Simulation summary

crystal & symmetry & functional & result \\
\hline
CsLuS2O8 & C2/m & PBE+D3(BJ) & volume of the conventional unit cell 440.2 Å³; number of formula units Z 2; volume per atom 18.34 Å³ \\
lanthanum iodide & R-3 & r²SCAN+D3(BJ) & volume of the conventional unit cell (hexagonal axes) 1156 Å³; number of formula units Z 6 \\
Cs3CuTiS4 & P2/c & r²SCAN & volume of the conventional unit cell 625.0 Å³; number of atoms in the cell 18 \\
TbH2 & Fm-3m & PBE & volume of the conventional unit cell (Z = 4) 144.1 Å³; volume per atom 12.01 Å³ \\
C15 ZrZn2 & Fd-3m & LDA & volume of the conventional unit cell 374.6 Å³; number of atoms in the cell 24 \\
TlYbS2 & P63/mmc & MS2 & volume of the conventional unit cell (Z = 2) 197.6 Å³ \\
Ta5Au & C2/m & r²SCAN+rVV10 & volume of the conventional unit cell (Z = 2) 212.2 Å³ \\
full-Heusler Ru2MnSi & - & vdW-DF-cx & volume of the conventional unit cell 201.4 Å³; number of formula units Z 4 \\
Sc6ZnSe2 & P-62m & PET-OMat-S (machine-learned potential) & volume of the conventional unit cell (9 atoms) 184.6 Å³ \\
CdMn3Ti2O8 & Imm2 & HSE06 & volume of the conventional unit cell (28 atoms) 334.9 Å³ \\
Cd2Zn2SeS3 & Fmm2 & PET-OMat-S (machine-learned potential) & volume of the conventional unit cell 764.1 Å³; number of atoms in the cell 32 \\
BaPdLiGa & R3m & r²SCAN & volume of the conventional unit cell (hexagonal axes) 294.4 Å³; number of atoms in the cell 12; volume per atom 24.53 Å³ \\